DFT results

Formula & Space group & Method & Formation energy [eV/atom] \\
\hline
Ba6AuScAl2Ta2O18 & Immm, orthorhombic & DFT-r2SCAN & -2.96 \\